C10H17N3PbS2 [P-1, triclinic] / hybrid DFT (HSE06) / calculated electronic band gap 2.9 eV
Ru2GaGe [P4/mmm, tetragonal] / DFT (r2SCAN) / average QTAIM atomic volume of Ru 15.7 Å^3 / average QTAIM atomic volume of Ga 11.0 Å^3 / average QTAIM atomic volume of Ge 11.8 Å^3
Tl2Np2PuS6 [C2/m, monoclinic] / r2SCAN+rVV10 / S-3p N(E_F) per eV per S atom 0.065
Nd4Si2O7Se3 [I41/amd] / hybrid DFT (HSE06) (remark: 4f levels left out) / calculated direct gap E_g^dir 3.26 eV
Rb2Mg2BiAs [P4mm, tetragonal] / r2SCAN+rVV10 / mean atomic volume 32 Å^3/atom
Fe5Sn [C2/m, monoclinic] / DFT (r2SCAN) / spin contribution to the total magnetic moment with SOC 13.03 μB per formula unit
Ca2MgBiSb [Cmc2_1, orthorhombic] / DFT (r2SCAN) (remark: signs depend on the cell's orientation) / nonlinear optical coefficient d32 -22.3 pm/V / nonlinear optical coefficient d31 19.1 pm/V / nonlinear optical coefficient d33 -8.19 pm/V
SrCuNiF6 [C2, monoclinic] / r2SCAN+U / formation energy per atom -2.8 eV per atom
RbBrF2 [R-3m, rhombohedral] / DFT (r2SCAN) / mean atomic volume 27 Å^3/atom
Ti2W10Re3Mn [R-3m], double counting: fixed, bands: pbesol, kelvin: 600 / PBEsol+DMFT at 600 K with a fixed double counting, paramagnetic / E_g (DMFT, paramagnetic) 0.0 eV / DMFT mass enhancement 1/Z 1.25 / γ_DMFT per f.u. 32.6 mJ/(mol K²) / maximum persistent local magnetic moment along one axis in the paramagnetic state (DMFT) 0.93 Bohr magnetons / largest DMFT instantaneous on-site magnetic moment (z component) 2.23 Bohr magnetons
V3(PO4)2 [Cmce, orthorhombic] / r2SCAN+U / largest atom-resolved magnetic moment 2.19 Bohr magnetons / net magnetization 0.00 T / lowest energy among non-FM spin configurations, referenced to FM -233 meV per magnetic atom
ZnIn2CrF6 [I4/mmm] / r2SCAN+U (remark: has imaginary modes) / most imaginary phonon frequency -57 1/cm / highest lattice vibrational frequency 523 1/cm / maximum ω_LO(Γ) 504 1/cm
Mn(SeO3)2(001) [P2_1/c, monoclinic], top layer half a layer of Mn, then O / r2SCAN+U / energy of occupied surface states above the valence band maximum 0.49 eV / onset of empty surface states below the bulk CB edge 1.00 eV / isotropic part of the surface stress tensor (positive for tension) 0.1 N/m
Ba3U2PuO9 [Cm] / r2SCAN+U shifted to the HSE06 gap / long-wavelength index of refraction 2.13 / electronic part of the relative permittivity (ε_el) 4.54 / RI at 589 nm 2.34 / double refraction at long wavelengths 0.035 / birefringence (λ = 589 nm) 0.059 / direct absorption onset at α = 1 μm⁻¹ 2.25 eV
Hg3BeS4(102) [I-42m, tetragonal], top layer S, then Hg3BeS2 / DFT (r2SCAN) / Δz of surface S (positive away from the slab center) 0.09 Å
PbPdIrO6 [P-31c] / r2SCAN shifted to the HSE06 gap / calculated energy difference ΔE (absorption onset minus band gap) 0.15 eV / direct absorption onset at α = 10 μm⁻¹ 1.02 eV / direct absorption coefficient at 589 nm 38 per μm / limiting efficiency of a 0.5-micrometre-thick solar cell based on the direct absorption spectrum 16.5 %
SiC(100) [I4cm, tetragonal], slab: large / the study of adsorption in HSE06+D4 (starting from r2SCAN's structures) / HSE06+D4 adsorption energy of hydrogen 0.08 eV
K2NaSnAs2 [Ibam, orthorhombic] / r2SCAN+rVV10 / CIELAB lightness 61 / a* 11 / b* 1 / C* value in CIELAB color space 11
Cd2SnO4 [Pbam], Si substituting for O (5-fold site), 1 in 16 / DFT (r2SCAN) / a-axis length 5.621 Å / cell length b 10.48 Å / lattice constant c 3.228 Å / mean dopant-site bond length (CN = 5) 2.564 Å / volumetric strain based on volume per atom 6.937 %
LaY2Se4 [Cmcm, orthorhombic] / r2SCAN+rVV10 / elastic stiffness constant C44 23.6 GPa / elastic stiffness constant C55 35.1 GPa / elastic stiffness constant C66 49.7 GPa
La2NiPd3Ge4 [P-4m2, tetragonal] / DFT (r2SCAN) / B_0 117 GPa
Ta4Cr3 [P6/mmm, hexagonal], ε_[0001] = +3.6%, uniaxial / DFT (r2SCAN) / density of states within about 0.2 eV of the Fermi energy 0.760 states/eV per atom / strain energy per atom 19.48 meV per atom / stress along the uniaxial loading direction (positive for tension) 10.92 GPa
Hf2Pt2Au [P4/mbm, tetragonal] / DFT (r2SCAN) / ħω_p 4.44 eV / square root of the mean-square Fermi velocity 4.95 ×10⁵ m/s / ρλ 13.7 ×10⁻¹⁶ Ω m² / min. plasma freq. 3.71 eV / largest principal plasma frequency 5.62 eV / ρ × λ (best axis) 9.56 ×10⁻¹⁶ Ω m²
C5Si3 [Cm] / GFN1-xTB (tight binding) / mean atomic volume 10 Å^3/atom
Ba4InNb3O12 [Im-3m, cubic] / DFT (r2SCAN) / Nb quadrupolar asymmetry parameter η_Q 0.00 / magnitude of e²qQ/h at the Nb site 40.3 MHz / Nb NQR frequency ν_NQR (highest line) 6.72 MHz
PtSeSO8 [Cm, monoclinic], biaxial ε_∥ = -0.8%, (010) plane / HSE06+BSE / first bright exciton energy E_X 2.856 eV
Cr2MnFe [Pmmm, orthorhombic] / DFT (r2SCAN) / CIELAB lightness 78 / a* 0.00 / b* -3 / C* value in CIELAB color space 3
CaFe4B4 [P42/n] / DFT (r2SCAN) / elastic stiffness constant C16 9.0 GPa
Fe3Rh4Ir [Pmma, orthorhombic] / DFT (r2SCAN) / mean Bader charge on iron atoms 0.67 e / mean Bader charge on rhodium atoms -0.39 e / mean Bader charge on iridium atoms -0.42 e
C8H7N3S2 [P2_12_12_1, orthorhombic] / r2SCAN+rVV10 / effective mass of electrons 3.30 mₑ
CsVCl3 [P6_3/mmc, hexagonal], biaxial ε_∥ = +1%, (0001) plane / DFT (r2SCAN) (remark: doubtful: the run may have ended in a false, metastable or unconverged electronic or spin state) / relative change in the (0001) interplanar spacing -0.305 %
a-Al–Hf–O (25 at.% Al, 12.5 at.% Hf and 62.5 at.% O), zinc substituting for aluminum / hybrid DFT (HSE06) (remark: this method missed its lab check; a learned potential made the glass; only 2 of 6 sites gave a value) / std. dev. over sites, vertical level vs. VBM, -1 → 0 0.06 eV